DFT results

| crystal | space group | theory | ω_p,mid/ω_p,max (principal values) |
|---|---|---|---|
| zinc monoarsenide | F-43m, #216 | r2SCAN+rVV10 | 1 |
| sodium tantalum oxide (NaTa3O7) | I-4m2, #119 | r2SCAN+rVV10 | 1 |